Computed values

CaIr₂B₂ in Fddd
functional: DFT (PBEsol)
unit cell volume: 578.9 Å³
number of atoms in the cell: 40
volume per atom: 14.47 Å³

In₂VAsSe₆ in P2₁/m
functional: r2SCAN+rVV10
unit cell volume: 1979 Å³
number of atoms in the cell: 80
volume per atom: 24.74 Å³

Rb2LaCeS4 in P2/m
functional: r2SCAN+rVV10
unit cell volume: 239.8 Å³
number of atoms in the cell: 8

La3CeCo2Ni2N2 in Fmmm
functional: DFT (PBEsol)
unit cell volume: 719.3 Å³
number of formula units Z: 4

ZrNiAl in P-62m
functional: DFT (PBE)
unit cell volume: 144.7 Å³
number of atoms in the cell: 9

V8AlGe2 in C2/m
functional: MACE-MPA-0 (machine-learned potential)
unit cell volume (22 atoms): 300.2 Å³

NaSi2N3 in P31
functional: HSEsol
unit cell volume (Z = 12): 743.8 Å³

Ta in Im-3m
functional: DFT (PBEsol)
unit cell volume (2 atoms): 35.36 Å³

kesterite Cu2ZnSnSe4 in I-4
functional: SOGGA
unit cell volume: 358.8 Å³
number of formula units Z: 2

antiperovskite Ti₃InN
functional: DFT (r2SCAN)
unit cell volume (5 atoms): 73.13 Å³

Tl₃Cu₃Ta₂S₈ in C2
functional: DFT (r2SCAN)
unit cell volume (32 atoms): 804.2 Å³
volume per atom: 25.13 Å³

Sr2GeO4 in Fddd
functional: r2SCAN+D3(BJ)
unit cell volume: 887.9 Å³
number of atoms in the cell: 56